GaS$_{0.5}$Se$_{0.5}$ in P6$_{3}$/mmc, chemically disordered alloy / HSE06 / calculated electronic band gap 2.15 eV